First-principles data

Compound & Symmetry & Functional & Result \\
\hline
Sc3TiN4 & Cmmm, no. 65 & DFT-r2SCAN & avg. Bader vol. (Sc) 8.5 Å³; avg. Bader vol. (Ti) 8.0 Å³; avg. Bader vol. (N) 13.2 Å³ \\
Na5AgP2 & P63/mmc, no. 194 & DFT-r2SCAN & avg. Bader vol. (Na) 11.1 Å³; avg. Bader vol. (Ag) 34.8 Å³; avg. Bader vol. (P) 48.9 Å³ \\
C7H10Al3FNO12P3 & P-1, no. 2 & r²SCAN+rVV10 & avg. Bader vol. (F) 12.3 Å³ \\
ZrTi2Sn & Cmcm, no. 63 & DFT-r2SCAN & avg. Bader vol. (Zr) 17.8 Å³; avg. Bader vol. (Sn) 31.2 Å³ \\
BaAg4In4 & P42/nmc, no. 137 & DFT-r2SCAN & avg. Bader vol. (Ba) 29.6 Å³; avg. Bader vol. (Ag) 23.9 Å³; avg. Bader vol. (In) 23.9 Å³ \\
K2Pd(IO3)6 & R-3 & DFT-r2SCAN & avg. Bader vol. (K) 19.5 Å³; avg. Bader vol. (Pd) 10.9 Å³; avg. Bader vol. (I) 16.2 Å³; avg. Bader vol. (O) 14.9 Å³ \\
BaAgP & P213, no. 198 & r²SCAN+rVV10 & avg. Bader vol. (Ba) 28.2 Å³; avg. Bader vol. (Ag) 24.6 Å³; avg. Bader vol. (P) 26.7 Å³ \\
VNiRh2 & R-3m, no. 166 & DFT-r2SCAN & avg. Bader vol. (V) 9.2 Å³; avg. Bader vol. (Ni) 11.9 Å³; avg. Bader vol. (Rh) 15.0 Å³ \\
LiBaAgSiS4 & I-4, no. 82 & DFT-r2SCAN & avg. Bader vol. (Li) 3.9 Å³; avg. Bader vol. (Ag) 22.4 Å³; avg. Bader vol. (Ba) 26.1 Å³; avg. Bader vol. (Si) 5.6 Å³; avg. Bader vol. (S) 30.4 Å³ \\
La6Bi2Sb3Se & C2/m & r²SCAN+rVV10 & avg. Bader vol. (La) 24.6 Å³; avg. Bader vol. (Bi) 45.8 Å³; avg. Bader vol. (Sb) 44.6 Å³; avg. Bader vol. (Se) 37.5 Å³ \\
BaMgGe & P213, no. 198 & DFT-r2SCAN & avg. Bader vol. (Ba) 32.3 Å³; avg. Bader vol. (Mg) 10.9 Å³; avg. Bader vol. (Ge) 52.7 Å³ \\
Pd5AgAs2 & Immm, no. 71 & DFT-r2SCAN & avg. Bader vol. (Pd) 16.7 Å³; avg. Bader vol. (Ag) 18.1 Å³; avg. Bader vol. (As) 15.4 Å³ \\
TiP2O7 (titanium(IV) pyrophosphate) & P21, no. 4 & DFT-r2SCAN & avg. Bader vol. (Ti) 6.8 Å³; avg. Bader vol. (P) 2.8 Å³; avg. Bader vol. (O) 16.0 Å³ \\
Fe2OF2 & C2/c & r²SCAN+U & avg. Bader vol. (Fe) 10.1 Å³; avg. Bader vol. (O) 13.3 Å³; avg. Bader vol. (F) 12.5 Å³ \\
Tl9BiTe6 & I4/m, no. 87 & r²SCAN+rVV10 & avg. Bader vol. (Tl) 29.2 Å³; avg. Bader vol. (Bi) 26.3 Å³; avg. Bader vol. (Te) 38.3 Å³ \\
Ca2Sc3Pt4 & P21/c, no. 14 & DFT-r2SCAN & avg. Bader vol. (Ca) 13.6 Å³; avg. Bader vol. (Sc) 11.1 Å³; avg. Bader vol. (Pt) 31.7 Å³ \\